First-principles data

Ca2 Pt3 in Cmce was studied in r2SCAN, where its density of states at the Fermi level equals 0.26 per eV per atom.

Ru2CuZn in P4mm was studied in r2SCAN, where its density of states at the Fermi level equals 0.47 per eV per atom.